Hg1 I2 Pu1 (R3m, #160) was studied in r2SCAN+rVV10, where its total moment μ_tot equals 6.0 μB per formula unit.

Within DFT-r2SCAN, Zn4P6ON12 (I-43m) is found to have a total moment μ_tot of 0.00 μB per formula unit.

Ga4 N5 Rh1 (P-4m2, #115) was studied in DFT-r2SCAN, where its total moment μ_tot equals 0.00 μB per formula unit.

Within r2SCAN+U, HoMnO3 (Pnma) (remark: 4f moments left out) is found to have a total moment μ_tot of 4.0 μB per formula unit.

Within r2SCAN+rVV10, Cu1 Lu1 (Pnma, #62) is found to have a total moment μ_tot of 0.00 μB per formula unit.

Cu1 Ti2 Zn6 (Cmmm, #65) was studied in DFT-r2SCAN, where its total moment μ_tot equals 0.00 μB per formula unit.

Within r2SCAN+rVV10, F7 Pb1 Ru1 (P-1, #2) is found to have a total moment μ_tot of 0.00 μB per formula unit.

Within DFT-PBE, Ni1 Rh1 (R-3m, #166) (remark: another spin order may be lower) is found to have a total moment μ_tot of 1.02 μB per formula unit.